DFT results

compound  space group  functional  volume of the conventional unit cell [Å³]  number of formula units Z
orthorhombic Ge₂Mg₂Pb₄S₇Se  Fmm2  r2SCAN meta-GGA  1483  4